Simulation summary

| Compound | Symmetry | Method | Superconducting transition temperature from anisotropic Eliashberg theory [K] |
|---|---|---|---|
| PdAg2Au | P4/mmm | anisotropic Eliashberg theory in PBEsol | 0.0 |
| NaLi4 | R-3m | anisotropic Eliashberg theory in PBEsol | 0.0 |
| Nb5W | P4/mmm | anisotropic Eliashberg theory in PBEsol | 8.3 |